Computed values

Ce2In [P63/mmc] by r2SCAN => net magnetic moment μ 1.01 Bohr magnetons per atom
potassium magnesium nickel chloride KMgNiCl6 [#5] by r2SCAN+U+rVV10 => net magnetic moment μ 0.00 Bohr magnetons per atom